Ba4 Cu2 O9 Sm2 (space group P-4n2, No. 118)
functional: r2SCAN shifted to the HSE06 gap
remark: 4f levels left out
photon energy hν at the 1 per micron onset of direct absorption: 3.64 eV
computed onset energy in excess of the band gap E<sub>g</sub>: 0.00 eV
photon energy hν at the 10 per micron onset of direct absorption: 3.65 eV
589 nm absorption coefficient due to k-conserving transitions: 0.00 per μm
ideal PCE at 0.5 μm absorber thickness (direct transitions only): 0.8 %

Br5 Cs2 I1 U1 (space group I4mm, No. 107)
functional: r2SCAN+U shifted to the HSE06 gap
photon energy hν at the 1 per micron onset of direct absorption: 3.14 eV
computed onset energy in excess of the band gap E<sub>g</sub>: 0.21 eV
photon energy hν at the 10 per micron onset of direct absorption: 4.96 eV
589 nm absorption coefficient due to k-conserving transitions: 0.00 per μm
ideal PCE at 0.5 μm absorber thickness (direct transitions only): 1.6 %

Ca1 Cl8 Pu2 (space group C2/m, No. 12)
functional: r2SCAN+rVV10 shifted to the HSE06 gap
photon energy hν at the 1 per micron onset of direct absorption: 3.81 eV
computed onset energy in excess of the band gap E<sub>g</sub>: 0.35 eV
photon energy hν at the 10 per micron onset of direct absorption: 5.49 eV
589 nm absorption coefficient due to k-conserving transitions: 0.00 per μm
ideal PCE at 0.5 μm absorber thickness (direct transitions only): 0.3 %

C<sub>7</sub>H<sub>3</sub>NO<sub>4</sub>Pb (space group P2<sub>1</sub>/c, No. 14)
functional: r2SCAN+rVV10 shifted to the HSE06 gap
photon energy hν at the 1 per micron onset of direct absorption: 4.23 eV
computed onset energy in excess of the band gap E<sub>g</sub>: 0.33 eV
photon energy hν at the 10 per micron onset of direct absorption: 4.84 eV
589 nm absorption coefficient due to k-conserving transitions: 0.00 per μm
ideal PCE at 0.5 μm absorber thickness (direct transitions only): 0.0 %

Ge2 K2 O6 Zr1 (space group C2/m, No. 12)
functional: r2SCAN shifted to the HSE06 gap
photon energy hν at the 1 per micron onset of direct absorption: 5.07 eV
computed onset energy in excess of the band gap E<sub>g</sub>: 0.26 eV
photon energy hν at the 10 per micron onset of direct absorption: 5.64 eV
589 nm absorption coefficient due to k-conserving transitions: 0.00 per μm
ideal PCE at 0.5 μm absorber thickness (direct transitions only): 0.0 %

Ba7 Cl4 Co1 O21 V6 (space group Cmcm, No. 63)
functional: r2SCAN+U shifted to the HSE06 gap
photon energy hν at the 1 per micron onset of direct absorption: 3.99 eV
computed onset energy in excess of the band gap E<sub>g</sub>: 0.05 eV
photon energy hν at the 10 per micron onset of direct absorption: 4.91 eV
589 nm absorption coefficient due to k-conserving transitions: 0.00 per μm
ideal PCE at 0.5 μm absorber thickness (direct transitions only): 0.0 %

Cs3Be2PaO6 (space group P-3m1)
functional: r2SCAN shifted to the HSE06 gap
photon energy hν at the 1 per micron onset of direct absorption: 5.09 eV
computed onset energy in excess of the band gap E<sub>g</sub>: 0.75 eV
photon energy hν at the 10 per micron onset of direct absorption: 5.43 eV
589 nm absorption coefficient due to k-conserving transitions: 0.00 per μm
ideal PCE at 0.5 μm absorber thickness (direct transitions only): 0.0 %

C12H15Cl3NO5P (space group P21)
functional: r2SCAN+rVV10 shifted to the HSE06 gap
photon energy hν at the 1 per micron onset of direct absorption: 5.26 eV
computed onset energy in excess of the band gap E<sub>g</sub>: 0.05 eV
photon energy hν at the 10 per micron onset of direct absorption: 5.42 eV
589 nm absorption coefficient due to k-conserving transitions: 0.00 per μm
ideal PCE at 0.5 μm absorber thickness (direct transitions only): 0.0 %

Cs1 Eu1 O3 Zn1 (space group Cmcm, No. 63)
functional: r2SCAN shifted to the HSE06 gap
photon energy hν at the 1 per micron onset of direct absorption: 3.52 eV
computed onset energy in excess of the band gap E<sub>g</sub>: 0.28 eV
photon energy hν at the 10 per micron onset of direct absorption: 4.29 eV
589 nm absorption coefficient due to k-conserving transitions: 0.00 per μm
ideal PCE at 0.5 μm absorber thickness (direct transitions only): 1.1 %

As1 Cu1 O2 (space group C2, No. 5)
functional: r2SCAN shifted to the HSE06 gap
photon energy hν at the 1 per micron onset of direct absorption: 3.52 eV
computed onset energy in excess of the band gap E<sub>g</sub>: 0.23 eV
photon energy hν at the 10 per micron onset of direct absorption: 4.09 eV
589 nm absorption coefficient due to k-conserving transitions: 0.00 per μm
ideal PCE at 0.5 μm absorber thickness (direct transitions only): 1.1 %

NiB4O7 (space group P6522)
functional: r2SCAN+U shifted to the HSE06 gap
photon energy hν at the 1 per micron onset of direct absorption: 5.48 eV
computed onset energy in excess of the band gap E<sub>g</sub>: 0.38 eV
photon energy hν at the 10 per micron onset of direct absorption: 6.10 eV
589 nm absorption coefficient due to k-conserving transitions: 0.00 per μm
ideal PCE at 0.5 μm absorber thickness (direct transitions only): 0.0 %

Cu1 Li2 Na1 S2 (space group Ibam, No. 72)
functional: r2SCAN shifted to the HSE06 gap
photon energy hν at the 1 per micron onset of direct absorption: 3.99 eV
computed onset energy in excess of the band gap E<sub>g</sub>: 0.51 eV
photon energy hν at the 10 per micron onset of direct absorption: 4.40 eV
589 nm absorption coefficient due to k-conserving transitions: 0.00 per μm
ideal PCE at 0.5 μm absorber thickness (direct transitions only): 0.2 %

Ba2 I6 Sr1 (space group P-62m, No. 189)
functional: r2SCAN+rVV10 shifted to the HSE06 gap
photon energy hν at the 1 per micron onset of direct absorption: 4.52 eV
computed onset energy in excess of the band gap E<sub>g</sub>: 0.82 eV
photon energy hν at the 10 per micron onset of direct absorption: 5.15 eV
589 nm absorption coefficient due to k-conserving transitions: 0.00 per μm
ideal PCE at 0.5 μm absorber thickness (direct transitions only): 0.1 %

K3Ce2ScSe6 (space group C2/m)
functional: r2SCAN+rVV10 shifted to the HSE06 gap
photon energy hν at the 1 per micron onset of direct absorption: 3.14 eV
computed onset energy in excess of the band gap E<sub>g</sub>: 0.36 eV
photon energy hν at the 10 per micron onset of direct absorption: 5.04 eV
589 nm absorption coefficient due to k-conserving transitions: 0.00 per μm
ideal PCE at 0.5 μm absorber thickness (direct transitions only): 2.3 %

CaYb2O4 (space group Pnma)
functional: r2SCAN shifted to the HSE06 gap
photon energy hν at the 1 per micron onset of direct absorption: 4.76 eV
computed onset energy in excess of the band gap E<sub>g</sub>: 0.19 eV
photon energy hν at the 10 per micron onset of direct absorption: 4.87 eV
589 nm absorption coefficient due to k-conserving transitions: 0.00 per μm
ideal PCE at 0.5 μm absorber thickness (direct transitions only): 0.0 %

Dy1 O8 Rb1 W2 (space group P-3m1, No. 164)
functional: r2SCAN shifted to the HSE06 gap
remark: 4f levels left out
photon energy hν at the 1 per micron onset of direct absorption: 6.28 eV
computed onset energy in excess of the band gap E<sub>g</sub>: 0.11 eV
photon energy hν at the 10 per micron onset of direct absorption: 6.50 eV
589 nm absorption coefficient due to k-conserving transitions: 0.00 per μm
ideal PCE at 0.5 μm absorber thickness (direct transitions only): 0.0 %

Ba3P3N7 (space group P2/c)
functional: r2SCAN shifted to the HSE06 gap
photon energy hν at the 1 per micron onset of direct absorption: 4.10 eV
computed onset energy in excess of the band gap E<sub>g</sub>: 0.18 eV
photon energy hν at the 10 per micron onset of direct absorption: 4.90 eV
589 nm absorption coefficient due to k-conserving transitions: 0.00 per μm
ideal PCE at 0.5 μm absorber thickness (direct transitions only): 0.0 %

fingerite (Cu<sub>11</sub>V<sub>6</sub>O<sub>26</sub>)
functional: r2SCAN shifted to the HSE06 gap
photon energy hν at the 1 per micron onset of direct absorption: 3.21 eV
computed onset energy in excess of the band gap E<sub>g</sub>: 0.03 eV
photon energy hν at the 10 per micron onset of direct absorption: 3.27 eV
589 nm absorption coefficient due to k-conserving transitions: 0.00 per μm
ideal PCE at 0.5 μm absorber thickness (direct transitions only): 2.7 %

O10 Si3 Sr1 Y2 (space group P2<sub>1</sub>/m, No. 11)
functional: r2SCAN shifted to the HSE06 gap
photon energy hν at the 1 per micron onset of direct absorption: 6.97 eV
computed onset energy in excess of the band gap E<sub>g</sub>: 0.52 eV
photon energy hν at the 10 per micron onset of direct absorption: 7.85 eV
589 nm absorption coefficient due to k-conserving transitions: 0.00 per μm
ideal PCE at 0.5 μm absorber thickness (direct transitions only): 0.0 %

Ho(OH)S (space group P21/m)
functional: r2SCAN shifted to the HSE06 gap
remark: 4f levels left out
photon energy hν at the 1 per micron onset of direct absorption: 4.32 eV
computed onset energy in excess of the band gap E<sub>g</sub>: 0.63 eV
photon energy hν at the 10 per micron onset of direct absorption: 4.66 eV
589 nm absorption coefficient due to k-conserving transitions: 0.00 per μm
ideal PCE at 0.5 μm absorber thickness (direct transitions only): 0.0 %

Cl6 Cu1 Rb5 (space group C2/m, No. 12)
functional: r2SCAN+rVV10 shifted to the HSE06 gap
photon energy hν at the 1 per micron onset of direct absorption: 5.58 eV
computed onset energy in excess of the band gap E<sub>g</sub>: 1.40 eV
photon energy hν at the 10 per micron onset of direct absorption: 6.47 eV
589 nm absorption coefficient due to k-conserving transitions: 0.00 per μm
ideal PCE at 0.5 μm absorber thickness (direct transitions only): 0.0 %

Ba2 F8 Sn1 (space group C2/m, No. 12)
functional: r2SCAN shifted to the HSE06 gap
photon energy hν at the 1 per micron onset of direct absorption: 7.19 eV
computed onset energy in excess of the band gap E<sub>g</sub>: 0.47 eV
photon energy hν at the 10 per micron onset of direct absorption: 8.64 eV
589 nm absorption coefficient due to k-conserving transitions: 0.00 per μm
ideal PCE at 0.5 μm absorber thickness (direct transitions only): 0.0 %

CeH2CP2O6 (space group C2/m)
functional: r2SCAN+U shifted to the HSE06 gap
photon energy hν at the 1 per micron onset of direct absorption: 3.08 eV
computed onset energy in excess of the band gap E<sub>g</sub>: 0.04 eV
photon energy hν at the 10 per micron onset of direct absorption: 3.27 eV
589 nm absorption coefficient due to k-conserving transitions: 0.00 per μm
ideal PCE at 0.5 μm absorber thickness (direct transitions only): 3.7 %

Ac1 Li1 O8 S2 (space group P-3m1, No. 164)
functional: r2SCAN shifted to the HSE06 gap
photon energy hν at the 1 per micron onset of direct absorption: 8.10 eV
computed onset energy in excess of the band gap E<sub>g</sub>: 0.75 eV
photon energy hν at the 10 per micron onset of direct absorption: 8.52 eV
589 nm absorption coefficient due to k-conserving transitions: 0.00 per μm
ideal PCE at 0.5 μm absorber thickness (direct transitions only): 0.0 %

Br1 Cl1 Mg1 (space group P2<sub>1</sub>/m, No. 11)
functional: r2SCAN+rVV10 shifted to the HSE06 gap
photon energy hν at the 1 per micron onset of direct absorption: 6.04 eV
computed onset energy in excess of the band gap E<sub>g</sub>: 0.08 eV
photon energy hν at the 10 per micron onset of direct absorption: 7.08 eV
589 nm absorption coefficient due to k-conserving transitions: 0.00 per μm
ideal PCE at 0.5 μm absorber thickness (direct transitions only): 0.0 %

Bi1 Ga1 O3 (space group P4mm, No. 99)
functional: r2SCAN shifted to the HSE06 gap
photon energy hν at the 1 per micron onset of direct absorption: 3.83 eV
computed onset energy in excess of the band gap E<sub>g</sub>: 0.88 eV
photon energy hν at the 10 per micron onset of direct absorption: 4.50 eV
589 nm absorption coefficient due to k-conserving transitions: 0.00 per μm
ideal PCE at 0.5 μm absorber thickness (direct transitions only): 0.1 %

Br2 Hf1 I4 Tl2 (space group C2/m, No. 12)
functional: r2SCAN+rVV10 shifted to the HSE06 gap
photon energy hν at the 1 per micron onset of direct absorption: 3.21 eV
computed onset energy in excess of the band gap E<sub>g</sub>: 0.26 eV
photon energy hν at the 10 per micron onset of direct absorption: 3.42 eV
589 nm absorption coefficient due to k-conserving transitions: 0.00 per μm
ideal PCE at 0.5 μm absorber thickness (direct transitions only): 3.1 %

MgZnSi<sub>2</sub>O<sub>6</sub> orthopyroxene
functional: r2SCAN shifted to the HSE06 gap
photon energy hν at the 1 per micron onset of direct absorption: 6.52 eV
computed onset energy in excess of the band gap E<sub>g</sub>: 0.59 eV
photon energy hν at the 10 per micron onset of direct absorption: 7.49 eV
589 nm absorption coefficient due to k-conserving transitions: 0.00 per μm
ideal PCE at 0.5 μm absorber thickness (direct transitions only): 0.0 %

B2 Ba1 O6 Zn2 (space group P-1, No. 2)
functional: r2SCAN shifted to the HSE06 gap
photon energy hν at the 1 per micron onset of direct absorption: 5.56 eV
computed onset energy in excess of the band gap E<sub>g</sub>: 0.56 eV
photon energy hν at the 10 per micron onset of direct absorption: 6.82 eV
589 nm absorption coefficient due to k-conserving transitions: 0.00 per μm
ideal PCE at 0.5 μm absorber thickness (direct transitions only): 0.0 %

C2 Cs3 Na1 O6 (space group P-3m1, No. 164)
functional: r2SCAN shifted to the HSE06 gap
photon energy hν at the 1 per micron onset of direct absorption: 6.40 eV
computed onset energy in excess of the band gap E<sub>g</sub>: 1.26 eV
photon energy hν at the 10 per micron onset of direct absorption: 7.63 eV
589 nm absorption coefficient due to k-conserving transitions: 0.00 per μm
ideal PCE at 0.5 μm absorber thickness (direct transitions only): 0.0 %

Co1 Mg2 Nb2 O8 (space group C2/c, No. 15)
functional: r2SCAN+U shifted to the HSE06 gap
photon energy hν at the 1 per micron onset of direct absorption: 4.13 eV
computed onset energy in excess of the band gap E<sub>g</sub>: 0.19 eV
photon energy hν at the 10 per micron onset of direct absorption: 4.58 eV
589 nm absorption coefficient due to k-conserving transitions: 0.00 per μm
ideal PCE at 0.5 μm absorber thickness (direct transitions only): 0.0 %

B9 Cs4 S9 (space group P-1, No. 2)
functional: r2SCAN shifted to the HSE06 gap
photon energy hν at the 1 per micron onset of direct absorption: 4.26 eV
computed onset energy in excess of the band gap E<sub>g</sub>: 0.13 eV
photon energy hν at the 10 per micron onset of direct absorption: 4.57 eV
589 nm absorption coefficient due to k-conserving transitions: 0.00 per μm
ideal PCE at 0.5 μm absorber thickness (direct transitions only): 0.0 %